Computed values

Calculations on t-Fe₃B (I4̄) with r2SCAN meta-GGA yield a net moment of 7.29 μB/formula unit.

With DFT (PBE), we obtain for Ca₂HgBr₆ (P3̄1m) a net moment of 0.00 μB/formula unit.

Calculations on Mo2Be10C7 (R-3m) with r2SCAN meta-GGA yield a net moment of 0.00 μB/formula unit.

With r2SCAN meta-GGA, we obtain for ZrZn₃Al₄ (P4/mmm) a net moment of 0.00 μB/formula unit.